First-principles data

At the BLYP+D3 level, Ba2SrSn2O7 (I4/mmm) (remark: doubtful) shows a hole effective mass (harmonic mean over directions) of 1.786 m_e.

According to r2SCAN+rVV10, InCSO3F3 (P-1, #2) has a Bader volume averaged over In sites of 32.4 Å³, a Bader volume averaged over C sites of 3.3 Å³, a Bader volume averaged over S sites of 4.8 Å³, a Bader volume averaged over O sites of 16.7 Å³ and a Bader volume averaged over F sites of 15.8 Å³.

At the r2SCAN level, AuCuZr2Hf2 (P4/mmm, #123) shows a cell volume per atom of 20 Å³/atom.

According to r2SCAN, AlPd6Sb2 (P-62m, #189) has a spectral width of the hyperbolic regime of 0.00 eV and a mean interband ε″ (800–2500 nm) of 35.

At the r2SCAN+rVV10 with HSE06 band edges level, a Bi2Se3(0001) [R-3m]/RbSmSe2(0001) [R-3m] heterostructure (remark: 4f levels left out) shows a valence-band edge of Bi2Se3 above that of RbSmSe2 of -0.81 eV.

At the r2SCAN+D3(BJ) level, a (110)-oriented Pd3NbZr4 surface (P4/mmm, #123) (thickness t = 12.0 Å) shows a density of states N(E) averaged over approximately EF ± 0.2 eV of 1.086 states/eV per atom.

At the r2SCAN shifted to the HSE06 gap level, TaSrO2N (Cc, #9) shows an index of refraction for 589 nm light polarized perpendicular to the bc-plane of 2.28, an index of refraction along b at a wavelength of 589 nm of 2.55 and an index of refraction along c at a wavelength of 589 nm of 2.79.

According to HSE06, CuBSeS (I212121, #24) has a calculated min. direct gap of 2.59 eV.

At the r2SCAN level, Ru4VNb3 (P4/mmm, #123) shows a plasma frequency of 4.95 eV, a Fermi velocity vF (rms) of 4.01 ×10⁵ m/s, a resistivity–mean free path product (ρλ) of 9.11 ×10⁻¹⁶ Ω m², a smallest principal plasma frequency of 3.36 eV, a Drude plasma energy (maximum over directions) of 5.58 eV and a ρ × λ (best axis) of 7.36 ×10⁻¹⁶ Ω m².

According to r2SCAN+rVV10, Cs2SBr4 (I4/mmm, #139) has a m* of holes parallel to the (001) plane of 10 m_e.

At the HSE06 level, C10H13CuN3O7 (P-1, #2) shows a calculated min. direct gap of 3.66 eV.

At the r2SCAN level, Ba2PdO4 (I4/mmm) shows a Vzz(Ba) of -1.56 ×10²¹ V/m², a ηQ(Ba) of 0.00, an absolute value of eQV_zz/h at the barium nucleus of 8.93 MHz and a position of the highest-frequency peak in the barium NQR spectrum of 4.46 MHz.